Simulation summary

| crystal | symmetry | functional | unit cell volume (Z = 2) [Å³] | volume per atom [Å³] |
|---|---|---|---|---|
| Nb2MoGe2 | P4/mbm | DFT-r2SCAN | 162.2 | 16.22 |